DFT results

When C7H13NO4 [Pc] is calculated with r²SCAN+rVV10, the ΔH_f is -0.41 eV atom⁻¹.
We ran HSEsol on CsPaTe3 [P6_3/mmc] (no spin) and found that its ΔH_f is -1.09 eV atom⁻¹.
When Sc2Ir5AlB2 [Pmmm] is calculated with r2SCAN, the ΔH_f is -0.70 eV atom⁻¹.
Measurements on MnTe2 (Pa-3) find a formation enthalpy of -30 kcal/mol (298 K). When MnTe2 [P-3m1] is calculated with r²SCAN+rVV10, the ΔH_f is -0.41 eV atom⁻¹.
When Ag7Cd [Fm-3m] is calculated with RPA@r²SCAN, the ΔH_f is -0.02 eV atom⁻¹.
When Pb5S2SeTe2 [I4mm] is calculated with MACE-MPA-0 (machine-learned potential), the ΔH_f is -0.46 eV atom⁻¹.
We ran r2SCAN on HfCu2Zn [P6_3/mmc] and found that its ΔH_f is -0.20 eV atom⁻¹.
When TaMo6Cr [Cm] is calculated with r²SCAN+rVV10 (remark: doubtful: it includes the strain energy of another functional's geometry), the ΔH_f is 0.02 eV atom⁻¹.
We ran rMS-RPBEl on Mn2NbVO8 [P2/m] (remark: doubtful: it includes the strain energy of another functional's geometry) and found that its ΔH_f is -2.01 eV atom⁻¹.
When wolframite InTaO4 is calculated with HSE06, the ΔH_f is -2.45 eV atom⁻¹.
When ZrNi2As2 [I4/mmm] is calculated with LDA, the ΔH_f is -0.55 eV atom⁻¹.
We ran r²SCAN+rVV10 on Lu(OH)2Br [Pnma] and found that its ΔH_f is -2.18 eV atom⁻¹.
We ran r²SCAN+U on CaNiPtO4 [Imma] and found that its ΔH_f is -1.63 eV atom⁻¹.
When HfPd9Sn2 [P4/mmm] is calculated with SCAN (remark: doubtful: it includes the strain energy of another functional's geometry), the ΔH_f is -0.65 eV atom⁻¹.
When HoMnSi [Pnma] is calculated with r2SCAN, the ΔH_f is -0.67 eV atom⁻¹.
When ZnHfO3 [R-3c] is calculated with LDA (remark: doubtful: it includes the strain energy of another functional's geometry), the ΔH_f is -2.91 eV atom⁻¹.
We ran r²SCAN+rVV10 on ScNiAg3Bi3 [Pmm2] and found that its ΔH_f is -0.21 eV atom⁻¹.
We ran r2SCAN on YNiCu [P-6m2] and found that its ΔH_f is -0.27 eV atom⁻¹.
We ran PET-OMat-S (machine-learned potential) on AgHg2BTe4 [I-4] and found that its ΔH_f is 0.01 eV atom⁻¹.
We ran r²SCAN+rVV10 on CsLiSrCl4 [P2_1/m] and found that its ΔH_f is -2.52 eV atom⁻¹.
When Lu3Mg2MnS8 [R-3m] is calculated with r2SCAN, the ΔH_f is -1.85 eV atom⁻¹.
When Ge3Te2Se [P-3m1] is calculated with r²SCAN+rVV10, the ΔH_f is -0.06 eV atom⁻¹.
When CdIn2GeO6 [R3] is calculated with r2SCAN, the ΔH_f is -1.70 eV atom⁻¹.
When Nb2VPt [P42/mmc] (spins ferromagnetic) is calculated with OFR2 (remark: doubtful), the ΔH_f is -0.39 eV atom⁻¹.
When Y2ScRu2 [Immm] is calculated with r2SCAN, the ΔH_f is -0.38 eV atom⁻¹.
We ran LDA on GaAlN2 [P3m1] (P3m1 order with 25% unlike pairs) (remark: doubtful: it includes the strain energy of another functional's geometry) and found that its ΔH_f is -1.29 eV atom⁻¹.
When Ti2Pd3Au3 [R32] is calculated with r2SCAN, the ΔH_f is -0.46 eV atom⁻¹.
When C16H12O2S [P-1] is calculated with r²SCAN+rVV10, the ΔH_f is -0.09 eV atom⁻¹.
When CoIr3 [Pmmm] is calculated with r2SCAN, the ΔH_f is 0.03 eV atom⁻¹.
We ran r2SCAN on AgZnAuSiTe4 [I-4] and found that its ΔH_f is -0.19 eV atom⁻¹.
When LaSbTe3 [P2_1/m] is calculated with r²SCAN+rVV10, the ΔH_f is -0.88 eV atom⁻¹.
We ran r²SCAN+rVV10 on Na2NpI6 [R-3] and found that its ΔH_f is -1.29 eV atom⁻¹.